formula & symmetry & functional & remark & result \\
\hline
GeSiN2O & Cm & MACE-MPA-0+D3(BJ) (machine-learned potential) & - & unit cell volume 256.8 Å³; number of atoms in the cell 20 \\
terbium rhodium phosphide (Tb2Rh5P2) & P4/mmm, no. 123 & DFT-r2SCAN & - & unit cell volume 144.5 Å³; number of atoms in the cell 9 \\
Pb-Sn-Bi compound PbSnBi2 & R-3m, no. 166 & DFT-r2SCAN & - & unit cell volume (hexagonal axes) 391.2 Å³; number of atoms in the cell 12 \\
strontium calcium germanide (SrCaGe) & Pnma, no. 62 & DFT-PBE & - & unit cell volume 372.1 Å³; number of formula units Z 4; volume per atom 31.01 Å³ \\
lead tin sulfide (PbSn5S6) & C2/m, no. 12 & MACE-MPA-0 (machine-learned potential) & - & unit cell volume (24 atoms) 611.5 Å³ \\
Eu2ZnVO2Se2 & P3m1, no. 156 & DFT-r2SCAN & - & unit cell volume (Z = 1) 160.2 Å³ \\
KZr2Se3S & Cmcm, no. 63 & r2SCAN+rVV10 & - & unit cell volume 802.2 Å³; number of atoms in the cell 28 \\
HfGeO4 (hafnium germanate) & P4/mmm, no. 123 & DFT-r2SCAN & - & unit cell volume 59.48 Å³; number of formula units Z 1; volume per atom 9.913 Å³ \\
chromium iron arsenide (CrFe3As3) & P21/m, no. 11 & r2SCAN+rVV10 & - & unit cell volume 1044 Å³; number of atoms in the cell 70; volume per atom 14.92 Å³ \\
RaReF6 & R-3m & DFT-r2SCAN & - & unit cell volume (hexagonal axes, 24 atoms) 377.8 Å³; volume per atom 15.74 Å³ \\
MgGeN2 (magnesium germanium nitride) & P3m1, no. 156 & PBE+D3 & - & unit cell volume (4 atoms) 48.34 Å³ \\
cesium rubidium gallium fluoride (Cs2RbGaF6) & Fm-3m, no. 225 & DFT-r2SCAN & - & unit cell volume (Z = 4) 767.2 Å³ \\
Y6As5S & C2/m & DFT-r2SCAN & - & unit cell volume 578.7 Å³; number of atoms in the cell 24; volume per atom 24.11 Å³ \\
B20 MnSi & P213 & DFT (LDA) & - & unit cell volume (8 atoms) 87.24 Å³; volume per atom 10.90 Å³ \\
MgAgAs-type LuPtSb & - & DFT-PBE & - & unit cell volume (Z = 4) 280.2 Å³; volume per atom 23.35 Å³ \\
Ba-Ca-Zn compound Ba4CaZn & P4/mmm, no. 123 & DFT-r2SCAN & - & unit cell volume (Z = 1) 305.8 Å³ \\
Li2GeO3 (lithium metagermanate) & P21/c, no. 14 & DFT-r2SCAN & - & unit cell volume (24 atoms) 256.8 Å³ \\
Pd2SbAs2P & Pca21, no. 29 & DFT-r2SCAN & - & unit cell volume (48 atoms) 922.1 Å³ \\
orthorhombic GeS & Pnma & r2SCAN+rVV10 & - & unit cell volume 168.3 Å³; number of atoms in the cell 8 \\
mercury zinc sulfide (HgZnS2) & Pna21, no. 33 & PET-MAD-S 1.6 (machine-learned potential) & - & unit cell volume 361.5 Å³; number of atoms in the cell 16 \\
tungsten molybdenum selenide (WMoSe4) & Pmma, no. 51 & PBE+D3(BJ) & - & unit cell volume 237.0 Å³; number of formula units Z 2 \\
sillenite Bi12GeO20 & - & DFT-r2SCAN & - & unit cell volume 1059 Å³; number of atoms in the cell 66 \\
Co2Se3S & C2/m & r2SCAN+rVV10 & - & unit cell volume 409.9 Å³; number of formula units Z 4; volume per atom 17.08 Å³ \\
Sr2AgAuCu2Si4 & C222 & DFT-r2SCAN & - & unit cell volume 373.5 Å³; number of atoms in the cell 20 \\
SrMn2Sb2 & P-3m1 & MS-B86bl & not the ground state; doubtful: it relaxed to a cell whose proportions differ from the given one's by over 8% & unit cell volume (Z = 1) 146.4 Å³; volume per atom 29.27 Å³ \\
manganese iron lead silicide (Mn4Fe2PbSi) & P-4m2, no. 115 & SevenNet-l3i5 (machine-learned potential) & doubtful: it relaxed to a cell whose proportions differ from the given one's by over 8% & unit cell volume 104.0 Å³; number of atoms in the cell 8; volume per atom 12.99 Å³ \\
indium gallium aluminum phosphide (In2GaAl2P5) & Cm, no. 8 & DFT-PBEsol & - & unit cell volume 444.3 Å³; number of atoms in the cell 20 \\
TaNbC2 & P-6m2 & PET-OMat-S (machine-learned potential) & - & unit cell volume 45.24 Å³; number of atoms in the cell 4 \\
lithium scandium hafnium oxide (LiScHf2O6) & R3, no. 146 & vdW-DF & - & unit cell volume (hexagonal axes) 369.3 Å³; number of atoms in the cell 30 \\
Ba5CAs2 & P-1, no. 2 & DFT-r2SCAN & - & unit cell volume 1184 Å³; number of formula units Z 4; volume per atom 37.00 Å³ \\
Ag-Al compound AgAl & P21/m, no. 11 & DFT-HSE06 & - & unit cell volume 136.6 Å³; number of atoms in the cell 8 \\
CoIr3Sb4P4 & P1 & DFT-HSE06 & - & unit cell volume 213.2 Å³; number of atoms in the cell 12 \\